When AsS (pararealgar, P21/c) is measured, the density is 3.5 g/cm³ (from X-ray cell). At the r2SCAN+rVV10 level, AsS (P2₁2₁2₁) shows an energy above hull of 122 meV/atom, a cohesive energy of 3.11 eV/atom and a density of 3.21 g/cm³.